DFT results

| Crystal | System | Functional | Remark | Calculated smallest valence-to-conduction band separation at the same k-point [eV] | observed |
|---|---|---|---|---|---|
| rock-salt barium telluride | at the r2SCAN+rVV10 geometry | HSE06 hybrid DFT | - | 2.71 | - |
| orthorhombic bixbyite manganese(III) oxide | - | PBE+D3 | D3 may have made this false | 0.24 | Mn2O3 (ζ, perovskite, P-1): band gap 0.45 eV (direct) |